{"formula": "monoclinic BaI2·2H2O", "sg": "C2/c", "xc": "r2SCAN", "optical dielectric constant": 3.42, "ionic contribution to the dielectric constant": 5.97, "refractive index": 1.85, "double refraction": 0.026, "electronic zero-frequency reflectivity R(0)": 0.089, "clamped-ion polarisability [Å³ per formula unit]": 18.1}
{"formula": "trigonal HfIn2F6", "sg": "P-3m1", "xc": "HSE06", "optical dielectric constant": 3.21, "refractive index": 1.79, "double refraction": 0.130, "electronic zero-frequency reflectivity R(0)": 0.080, "clamped-ion polarisability [Å³ per formula unit]": 15.8}
{"formula": "monoclinic In2MnSe2S2", "sg": "C2", "xc": "HSE06", "optical dielectric constant": 5.75, "refractive index": 2.40, "double refraction": 0.038, "electronic zero-frequency reflectivity R(0)": 0.169, "clamped-ion polarisability [Å³ per formula unit]": 26.7}
{"formula": "orthorhombic SnZrF6", "sg": "Cmme", "xc": "HSE06", "optical dielectric constant": 2.90, "refractive index": 1.70, "double refraction": 0.063, "electronic zero-frequency reflectivity R(0)": 0.068, "clamped-ion polarisability [Å³ per formula unit]": 10.2}
{"formula": "Cs3Cr2I9", "sg": "P63/mmc", "xc": "HSE06", "optical dielectric constant": 4.20, "refractive index": 2.05, "double refraction": 0.046, "electronic zero-frequency reflectivity R(0)": 0.118, "clamped-ion polarisability [Å³ per formula unit]": 69.3}
{"formula": "monoclinic Co2K3F7", "sg": "C2", "xc": "HSE06", "optical dielectric constant": 2.14, "refractive index": 1.46, "double refraction": 0.008, "electronic zero-frequency reflectivity R(0)": 0.035, "clamped-ion polarisability [Å³ per formula unit]": 11.5}
{"formula": "orthorhombic KN5 (potassium pentazolate)", "sg": "Pnma", "xc": "HSE06", "optical dielectric constant": 2.20, "refractive index": 1.48, "double refraction": 0.126, "electronic zero-frequency reflectivity R(0)": 0.038, "clamped-ion polarisability [Å³ per formula unit]": 6.29}
{"formula": "rhombohedral MnSrLi3N3", "sg": "R-3", "xc": "r2SCAN and HSE06", "optical dielectric constant": 5.38, "ionic contribution to the dielectric constant": 7.62, "refractive index": 2.32, "double refraction": 0.185, "electronic zero-frequency reflectivity R(0)": 0.158, "clamped-ion polarisability [Å³ per formula unit]": 13.2}
{"formula": "La2Ti2O7", "sg": "P21", "case": "on the r2SCAN+rVV10 structure", "xc": "r2SCAN", "optical dielectric constant": 5.21}
{"formula": "trigonal Ho2O2Se", "sg": "P-3m1", "xc": "r2SCAN", "optical dielectric constant": 5.10, "ionic contribution to the dielectric constant": 8.06, "refractive index": 2.26, "double refraction": 0.001, "electronic zero-frequency reflectivity R(0)": 0.149, "clamped-ion polarisability [Å³ per formula unit]": 11.7}
{"formula": "CoTiF6", "sg": "R-3", "xc": "HSE06", "optical dielectric constant": 2.47, "refractive index": 1.57, "double refraction": 0.013, "electronic zero-frequency reflectivity R(0)": 0.049, "clamped-ion polarisability [Å³ per formula unit]": 8.21}
{"formula": "tetragonal ScCuCa2O3Se", "sg": "P4/nmm", "xc": "HSE06", "optical dielectric constant": 4.84, "refractive index": 2.20, "double refraction": 0.096, "electronic zero-frequency reflectivity R(0)": 0.141, "clamped-ion polarisability [Å³ per formula unit]": 16.1}
{"formula": "trigonal ZnMgCaF6", "sg": "P-31c", "xc": "r2SCAN", "optical dielectric constant": 2.10, "ionic contribution to the dielectric constant": 4.30, "refractive index": 1.45, "double refraction": 0.016, "electronic zero-frequency reflectivity R(0)": 0.034, "clamped-ion polarisability [Å³ per formula unit]": 7.33}
{"formula": "monoclinic PdCaBaO3", "sg": "C2/m", "xc": "HSE06", "optical dielectric constant": 4.82, "refractive index": 2.20, "double refraction": 0.239, "electronic zero-frequency reflectivity R(0)": 0.140, "clamped-ion polarisability [Å³ per formula unit]": 12.2}
{"formula": "triclinic CoNa2Si4O10", "sg": "P-1", "xc": "HSE06", "optical dielectric constant": 2.44, "refractive index": 1.56, "double refraction": 0.033, "electronic zero-frequency reflectivity R(0)": 0.048, "clamped-ion polarisability [Å³ per formula unit]": 16.8}
{"formula": "monoclinic CsYSeO3Cl2", "sg": "P21/c", "xc": "HSE06", "optical dielectric constant": 2.68, "refractive index": 1.64, "double refraction": 0.076, "electronic zero-frequency reflectivity R(0)": 0.058, "clamped-ion polarisability [Å³ per formula unit]": 16.9}
{"formula": "AgAl5Se8", "sg": "P-42m", "xc": "r2SCAN and r2SCAN+rVV10", "optical dielectric constant": 5.64, "ionic contribution to the dielectric constant": 2.49, "refractive index": 2.37, "double refraction": 0.009, "electronic zero-frequency reflectivity R(0)": 0.166, "clamped-ion polarisability [Å³ per formula unit]": 49.7}
{"formula": "melilite-type Be2Sm2GeO7", "xc": "r2SCAN", "optical dielectric constant": 3.60, "ionic contribution to the dielectric constant": 7.75, "refractive index": 1.90, "double refraction": 0.045, "electronic zero-frequency reflectivity R(0)": 0.096, "clamped-ion polarisability [Å³ per formula unit]": 15.1}
{"formula": "monoclinic CaTiWP3O12", "sg": "Cc", "xc": "HSE06", "optical dielectric constant": 3.02, "refractive index": 1.74, "double refraction": 0.054, "electronic zero-frequency reflectivity R(0)": 0.073, "clamped-ion polarisability [Å³ per formula unit]": 23.1}
{"formula": "Cu2GaAlSe4", "sg": "I-4", "experiment": "CuAl0.5Ga0.5Se2 (alloy, I-42d): electronic permittivity = 5.44 (single crystal, along c, from reflectivity at 3000-4000 cm-1, infrared reflectivity)", "xc": "r2SCAN", "optical dielectric constant": 8.12, "ionic contribution to the dielectric constant": 2.13, "refractive index": 2.85, "double refraction": 0.001, "electronic zero-frequency reflectivity R(0)": 0.231, "clamped-ion polarisability [Å³ per formula unit]": 29.2}
{"formula": "monoclinic MoYO4", "sg": "C2/c", "xc": "PBEsol+U", "optical dielectric constant": 5.39, "ionic contribution to the dielectric constant": 14.7, "refractive index": 2.32, "double refraction": 0.194, "electronic zero-frequency reflectivity R(0)": 0.158, "clamped-ion polarisability [Å³ per formula unit]": 10.2}
{"formula": "Cu2ZnTiTe4", "sg": "I-42m", "xc": "HSE06+D3", "optical dielectric constant": 10.57, "frequency of the lowest Γ-point optical mode [cm^-1]": 44, "ω_max(Γ) with LO–TO splitting [cm^-1]": 304}
{"formula": "rhombohedral SrFe3C4O12", "sg": "R3", "xc": "HSE06", "optical dielectric constant": 2.98, "refractive index": 1.73, "double refraction": 0.199, "electronic zero-frequency reflectivity R(0)": 0.071, "clamped-ion polarisability [Å³ per formula unit]": 20.7}
{"formula": "monoclinic TiBaSiO5", "sg": "C2/c", "xc": "r2SCAN", "remark": "has imaginary modes", "optical dielectric constant": 4.32, "refractive index": 2.08, "double refraction": 0.239, "electronic zero-frequency reflectivity R(0)": 0.123, "clamped-ion polarisability [Å³ per formula unit]": 13.1, "maximum polar-mode LO frequency ω_LO [cm^-1]": 955}
{"formula": "monoclinic MnMg4Se5", "sg": "Cm", "xc": "r2SCAN+rVV10 and HSE06", "optical dielectric constant": 4.45, "ionic contribution to the dielectric constant": 2.37, "refractive index": 2.11, "double refraction": 0.010, "electronic zero-frequency reflectivity R(0)": 0.127, "clamped-ion polarisability [Å³ per formula unit]": 32.9}
{"formula": "BaLaCuSe2S", "sg": "Cmcm", "xc": "r2SCAN and r2SCAN+rVV10", "optical dielectric constant": 6.53, "ionic contribution to the dielectric constant": 7.35, "refractive index": 2.56, "double refraction": 0.147, "electronic zero-frequency reflectivity R(0)": 0.191, "clamped-ion polarisability [Å³ per formula unit]": 24.4}
{"formula": "orthorhombic WBaNF5", "sg": "Pmn21", "xc": "HSE06", "optical dielectric constant": 2.71, "frequency of the lowest Γ-point optical mode [cm^-1]": 37, "ω_max(Γ) with LO–TO splitting [cm^-1]": 1091}
{"formula": "GaAlS3", "sg": "Cc", "xc": "r2SCAN", "optical dielectric constant": 4.95, "ionic contribution to the dielectric constant": 3.60, "refractive index": 2.22, "double refraction": 0.061, "electronic zero-frequency reflectivity R(0)": 0.144, "clamped-ion polarisability [Å³ per formula unit]": 14.9}
{"formula": "hexagonal MoN2 (molybdenum dinitride)", "sg": "P-6m2", "xc": "r2SCAN", "optical dielectric constant": 14.9, "ionic contribution to the dielectric constant": 0.02, "refractive index": 3.86, "double refraction": 0.376, "electronic zero-frequency reflectivity R(0)": 0.346, "clamped-ion polarisability [Å³ per formula unit]": 5.56}